Computed values

According to r2SCAN, NaLi2RhH6 (P-3m1, no. 164) has an electron effective mass of 0.56 m_e. According to r2SCAN, SrTh(CN2)3 (R3, no. 146) has a quadrupole coupling size (Th) of 2247 MHz, a highest NQR line (Th) of 674 MHz, a field gradient Vzz (C) of -4.06 ×10²¹ V/m² and a field gradient's asymmetry (C) of 0.09. At the r2SCAN level, MnFe7 (I4/mmm, no. 139) shows a density of states within about 0.2 eV of the Fermi level of 0.389 states/eV per atom, a spin polarisation near the Fermi level of -4.90 % and a largest spin moment on one atom of 2.546 μB. According to r2SCAN, HfMn6GaSn5 (P-6m2, no. 187) has a volume of 18.0 Å³/atom.